[r²SCAN] ZnPt3La2 [Fmmm]: unscreened Drude plasma energy = 3.46 eV, smallest principal Drude plasma energy ħω_p = 3.18 eV, lowest plasmon excitation energy = 11.37 eV, solar-weighted absorptance of an optically thick sample = 47 %, T_vis of a 10 nm film = 30 %, bandwidth of hyperbolic dispersion = 0.00 eV
[PBEsol] AuNbTiTa [P4mm], lattice fixed to that of HfTiNbAu: wavenumber of the lowest-lying optical phonon at the Brillouin zone centre (negative if imaginary) = 89.12 cm⁻¹